{"compound": "BiKTl", "space_group": "C2/m", "method": "r²SCAN+rVV10", "volume [Å³/atom]": 35.4}
{"compound": "Ti5VC5", "space_group": "C2/m", "method": "r²SCAN", "volume [Å³/atom]": 10.7}